ZnPtTeO6 [#149] | a learned potential, on a structure that the potential relaxed and DFT didn't | volume by a learned potential, on a structure that it relaxed and DFT didn't 11.10 Å³ per atom | formation energy by a learned potential, on a structure that it relaxed and DFT didn't -1.119 eV per atom | energy above rivals by a learned potential, on a structure that it relaxed and DFT didn't -12 meV per atom
Cs3GaH6 [#225] | a learned potential, on a structure that the potential relaxed and DFT didn't | volume by a learned potential, on a structure that it relaxed and DFT didn't 18.70 Å³ per atom | formation energy by a learned potential, on a structure that it relaxed and DFT didn't -0.157 eV per atom | energy above rivals by a learned potential, on a structure that it relaxed and DFT didn't 86 meV per atom
Sr2FeAsO6 [#127] | a learned potential, on a structure that the potential relaxed and DFT didn't | volume by a learned potential, on a structure that it relaxed and DFT didn't 11.35 Å³ per atom | formation energy by a learned potential, on a structure that it relaxed and DFT didn't -2.354 eV per atom | energy above rivals by a learned potential, on a structure that it relaxed and DFT didn't 148 meV per atom
AuAlGe [#216] | a learned potential, on a structure that the potential relaxed and DFT didn't | volume by a learned potential, on a structure that it relaxed and DFT didn't 18.50 Å³ per atom | formation energy by a learned potential, on a structure that it relaxed and DFT didn't -0.121 eV per atom | energy above rivals by a learned potential, on a structure that it relaxed and DFT didn't 138 meV per atom
Li4Cr2O5 [C2/m] | a learned potential, on a structure that the potential relaxed and DFT didn't | volume by a learned potential, on a structure that it relaxed and DFT didn't 8.37 Å³ per atom | formation energy by a learned potential, on a structure that it relaxed and DFT didn't -2.286 eV per atom | energy above rivals by a learned potential, on a structure that it relaxed and DFT didn't 27 meV per atom
Fe4VO8 [#12] | a learned potential, on a structure that the potential relaxed and DFT didn't | volume by a learned potential, on a structure that it relaxed and DFT didn't 10.79 Å³ per atom | formation energy by a learned potential, on a structure that it relaxed and DFT didn't -1.813 eV per atom | energy above rivals by a learned potential, on a structure that it relaxed and DFT didn't 108 meV per atom
Y3CNCl2 [#10] | a learned potential, on a structure that the potential relaxed and DFT didn't | volume by a learned potential, on a structure that it relaxed and DFT didn't 19.38 Å³ per atom | formation energy by a learned potential, on a structure that it relaxed and DFT didn't -1.830 eV per atom | energy above rivals by a learned potential, on a structure that it relaxed and DFT didn't 39 meV per atom
Si4CN4 [I-4] | a learned potential, on a structure that the potential relaxed and DFT didn't | volume by a learned potential, on a structure that it relaxed and DFT didn't 10.35 Å³ per atom | formation energy by a learned potential, on a structure that it relaxed and DFT didn't -0.946 eV per atom | energy above rivals by a learned potential, on a structure that it relaxed and DFT didn't 107 meV per atom
LaRhHgPb [#216] | a learned potential, on a structure that the potential relaxed and DFT didn't | volume by a learned potential, on a structure that it relaxed and DFT didn't 22.93 Å³ per atom | formation energy by a learned potential, on a structure that it relaxed and DFT didn't -0.383 eV per atom | energy above rivals by a learned potential, on a structure that it relaxed and DFT didn't 222 meV per atom
La3Tl4 [#139] | a learned potential, on a structure that the potential relaxed and DFT didn't | volume by a learned potential, on a structure that it relaxed and DFT didn't 29.09 Å³ per atom | formation energy by a learned potential, on a structure that it relaxed and DFT didn't -0.478 eV per atom | energy above rivals by a learned potential, on a structure that it relaxed and DFT didn't 90 meV per atom
Al2P [#115] | a learned potential, on a structure that the potential relaxed and DFT didn't | volume by a learned potential, on a structure that it relaxed and DFT didn't 18.92 Å³ per atom | formation energy by a learned potential, on a structure that it relaxed and DFT didn't -0.330 eV per atom | energy above rivals by a learned potential, on a structure that it relaxed and DFT didn't 179 meV per atom
LiSrCrN3 [Cc] | a learned potential, on a structure that the potential relaxed and DFT didn't | volume by a learned potential, on a structure that it relaxed and DFT didn't 12.88 Å³ per atom | formation energy by a learned potential, on a structure that it relaxed and DFT didn't -0.653 eV per atom | energy above rivals by a learned potential, on a structure that it relaxed and DFT didn't 102 meV per atom
Be3Nb2S6 [#6] | a learned potential, on a structure that the potential relaxed and DFT didn't | volume by a learned potential, on a structure that it relaxed and DFT didn't 15.92 Å³ per atom | formation energy by a learned potential, on a structure that it relaxed and DFT didn't -1.182 eV per atom | energy above rivals by a learned potential, on a structure that it relaxed and DFT didn't 125 meV per atom
Rb4Hg3 [#176] | a learned potential, on a structure that the potential relaxed and DFT didn't | volume by a learned potential, on a structure that it relaxed and DFT didn't 54.29 Å³ per atom | formation energy by a learned potential, on a structure that it relaxed and DFT didn't -0.121 eV per atom | energy above rivals by a learned potential, on a structure that it relaxed and DFT didn't 54 meV per atom
DyRh4In [#216] | a learned potential, on a structure that the potential relaxed and DFT didn't | volume by a learned potential, on a structure that it relaxed and DFT didn't 16.73 Å³ per atom | formation energy by a learned potential, on a structure that it relaxed and DFT didn't -0.505 eV per atom | energy above rivals by a learned potential, on a structure that it relaxed and DFT didn't 54 meV per atom
Tm5Al2Si [#69] | a learned potential, on a structure that the potential relaxed and DFT didn't | volume by a learned potential, on a structure that it relaxed and DFT didn't 23.69 Å³ per atom | formation energy by a learned potential, on a structure that it relaxed and DFT didn't -0.427 eV per atom | energy above rivals by a learned potential, on a structure that it relaxed and DFT didn't 42 meV per atom
ordered Mg3In1.5Al0.5B4 [#187] | a learned potential, on a structure that the potential relaxed and DFT didn't | volume by a learned potential, on a structure that it relaxed and DFT didn't 13.39 Å³ per atom | formation energy by a learned potential, on a structure that it relaxed and DFT didn't -0.117 eV per atom | energy above rivals by a learned potential, on a structure that it relaxed and DFT didn't 37 meV per atom
YSnSbO6 [#149] | a learned potential, on a structure that the potential relaxed and DFT didn't | volume by a learned potential, on a structure that it relaxed and DFT didn't 12.84 Å³ per atom | formation energy by a learned potential, on a structure that it relaxed and DFT didn't -2.474 eV per atom | energy above rivals by a learned potential, on a structure that it relaxed and DFT didn't 23 meV per atom
Bi2HgF8 [P-1] | a learned potential, on a structure that the potential relaxed and DFT didn't | volume by a learned potential, on a structure that it relaxed and DFT didn't 13.73 Å³ per atom | formation energy by a learned potential, on a structure that it relaxed and DFT didn't -2.114 eV per atom | energy above rivals by a learned potential, on a structure that it relaxed and DFT didn't 31 meV per atom
Zr6Co8Ni15 [#225] | a learned potential, on a structure that the potential relaxed and DFT didn't | volume by a learned potential, on a structure that it relaxed and DFT didn't 12.78 Å³ per atom | formation energy by a learned potential, on a structure that it relaxed and DFT didn't -0.283 eV per atom | energy above rivals by a learned potential, on a structure that it relaxed and DFT didn't 77 meV per atom
TlPbTe2F2 [#11] | a learned potential, on a structure that the potential relaxed and DFT didn't | volume by a learned potential, on a structure that it relaxed and DFT didn't 26.78 Å³ per atom | formation energy by a learned potential, on a structure that it relaxed and DFT didn't -1.156 eV per atom | energy above rivals by a learned potential, on a structure that it relaxed and DFT didn't 86 meV per atom
NaZnFe2O4 [R-3m] | a learned potential, on a structure that the potential relaxed and DFT didn't | volume by a learned potential, on a structure that it relaxed and DFT didn't 10.10 Å³ per atom | formation energy by a learned potential, on a structure that it relaxed and DFT didn't -1.691 eV per atom | energy above rivals by a learned potential, on a structure that it relaxed and DFT didn't 51 meV per atom
Ho2Cu2GaSi [P3m1] | a learned potential, on a structure that the potential relaxed and DFT didn't | volume by a learned potential, on a structure that it relaxed and DFT didn't 18.40 Å³ per atom | formation energy by a learned potential, on a structure that it relaxed and DFT didn't -0.588 eV per atom | energy above rivals by a learned potential, on a structure that it relaxed and DFT didn't 29 meV per atom
Ir3CuB [#161] | a learned potential, on a structure that the potential relaxed and DFT didn't | volume by a learned potential, on a structure that it relaxed and DFT didn't 12.64 Å³ per atom | formation energy by a learned potential, on a structure that it relaxed and DFT didn't 0.270 eV per atom | energy above rivals by a learned potential, on a structure that it relaxed and DFT didn't 370 meV per atom
Tm3MgAl3 [#187] | a learned potential, on a structure that the potential relaxed and DFT didn't | volume by a learned potential, on a structure that it relaxed and DFT didn't 22.65 Å³ per atom | formation energy by a learned potential, on a structure that it relaxed and DFT didn't -0.218 eV per atom | energy above rivals by a learned potential, on a structure that it relaxed and DFT didn't 156 meV per atom
Li2Pd7Ge3 [#55] | a learned potential, on a structure that the potential relaxed and DFT didn't | volume by a learned potential, on a structure that it relaxed and DFT didn't 14.97 Å³ per atom | formation energy by a learned potential, on a structure that it relaxed and DFT didn't -0.380 eV per atom | energy above rivals by a learned potential, on a structure that it relaxed and DFT didn't 234 meV per atom
KPtZn [Pnma] | a learned potential, on a structure that the potential relaxed and DFT didn't | volume by a learned potential, on a structure that it relaxed and DFT didn't 21.20 Å³ per atom | formation energy by a learned potential, on a structure that it relaxed and DFT didn't -0.083 eV per atom | energy above rivals by a learned potential, on a structure that it relaxed and DFT didn't 340 meV per atom
Sr3Pd2P3 [#166] | a learned potential, on a structure that the potential relaxed and DFT didn't | volume by a learned potential, on a structure that it relaxed and DFT didn't 23.38 Å³ per atom | formation energy by a learned potential, on a structure that it relaxed and DFT didn't -0.989 eV per atom | energy above rivals by a learned potential, on a structure that it relaxed and DFT didn't 108 meV per atom
Li2TcRu2Ir3 [#187] | a learned potential, on a structure that the potential relaxed and DFT didn't | volume by a learned potential, on a structure that it relaxed and DFT didn't 13.58 Å³ per atom | formation energy by a learned potential, on a structure that it relaxed and DFT didn't -0.078 eV per atom | energy above rivals by a learned potential, on a structure that it relaxed and DFT didn't 91 meV per atom
KNiO2 [#12] | a learned potential, on a structure that the potential relaxed and DFT didn't | volume by a learned potential, on a structure that it relaxed and DFT didn't 11.55 Å³ per atom | formation energy by a learned potential, on a structure that it relaxed and DFT didn't -1.264 eV per atom | energy above rivals by a learned potential, on a structure that it relaxed and DFT didn't 66 meV per atom
Nd2Ti2O5Te2 [I4/mmm] | a learned potential, on a structure that the potential relaxed and DFT didn't | volume by a learned potential, on a structure that it relaxed and DFT didn't 18.14 Å³ per atom | formation energy by a learned potential, on a structure that it relaxed and DFT didn't -2.860 eV per atom | energy above rivals by a learned potential, on a structure that it relaxed and DFT didn't 75 meV per atom